Calculated properties

## CaCu3O4 in Cmmm
r²SCAN results
mean onsite force constant of the calcium atoms: 98 N/m
mean onsite force constant of the copper atoms: 243 N/m
mean onsite force constant of the oxygen atoms: 171 N/m

## LaFe4Al8 in I4/mmm
r²SCAN results
mean onsite force constant of the lanthanum atoms: 151 N/m
mean onsite force constant of the iron atoms: 148 N/m
mean onsite force constant of the aluminum atoms: 118 N/m

## hexagonal F3 Sc1 in P6/mmm
r²SCAN results
mean onsite force constant of the scandium atoms: 319 N/m
mean onsite force constant of the fluorine atoms: 115 N/m

## rhombohedral B2 Ba1 O4 in R$\bar{3}$c
r²SCAN results
mean onsite force constant of the barium atoms: 97 N/m
mean onsite force constant of the boron atoms: 654 N/m
mean onsite force constant of the oxygen atoms: 386 N/m

## tetragonal Ga2 S4 Sr1 in I422
r²SCAN results
mean onsite force constant of the strontium atoms: 53 N/m
mean onsite force constant of the gallium atoms: 194 N/m
mean onsite force constant of the sulfur atoms: 134 N/m

## orthorhombic Ba1 Cu1 O2 in Cmcm
r²SCAN results
mean onsite force constant of the barium atoms: 104 N/m
mean onsite force constant of the copper atoms: 237 N/m
mean onsite force constant of the oxygen atoms: 132 N/m

## trigonal Mg1 N2 Zn2 in P$\bar{3}$m1
r²SCAN results
mean onsite force constant of the magnesium atoms: 101 N/m
mean onsite force constant of the zinc atoms: 160 N/m
mean onsite force constant of the nitrogen atoms: 180 N/m

## orthorhombic Cs2 S4 Zn3 in Ibam
r2SCAN+rVV10 results
mean onsite force constant of the cesium atoms: 34 N/m
mean onsite force constant of the zinc atoms: 104 N/m
mean onsite force constant of the sulfur atoms: 113 N/m